When CaY3Zr2N6 (#12) is calculated with r2SCAN, the cell length a is 14.67 Å, the b is 3.371 Å, the cell length c is 6.782 Å, the mass density is 5.827 g/cc, the average nearest-neighbour interatomic distance is 2.299 Å and the β (conventional cell) is 103.1 °.